DFT results

rhombohedral La<sub>4</sub>Ni<sub>2</sub>InB<sub>6</sub> [R-3m] by PBEsol → magnetic moment 0.0 μB/atom
Li2CaNiF6 [R3] by r²SCAN+U → magnetic moment 0.2 μB/atom
tetragonal La<sub>2</sub>Co<sub>3</sub>CuGe<sub>4</sub> [P-4m2] by r²SCAN → magnetic moment 0.0 μB/atom
monoclinic Cs<sub>4</sub>ON<sub>10</sub> [C2] by r²SCAN+rVV10 → magnetic moment 0.0 μB/atom
Y3CoIn [P-1] by r²SCAN → magnetic moment 0.0 μB/atom
rhombohedral FeZrN<sub>2</sub> [R-3m] by r²SCAN → magnetic moment 0.0 μB/atom
LiSrVF6 [P-31c] by r²SCAN (remark: the magnetic order is undecided) → magnetic moment 0.2 μB/atom
tetragonal LiTlMnBr<sub>4</sub> [I-4] by r²SCAN+U+rVV10 → magnetic moment 0.0 μB/atom
monoclinic Ni(VO)<sub>2</sub>(PO<sub>4</sub>)<sub>2</sub> [P2<sub>1</sub>/c] by r²SCAN+U → magnetic moment 0.0 μB/atom
C-type VP<sub>3</sub>O<sub>9</sub> by r²SCAN+U → magnetic moment 0.2 μB/atom
monoclinic Hg<sub>2</sub>BeTe<sub>3</sub> [Cc] by r²SCAN → magnetic moment 0.0 μB/atom
hexagonal La<sub>16</sub>Al<sub>13</sub> [P-62m] by PBEsol → magnetic moment 0.0 μB/atom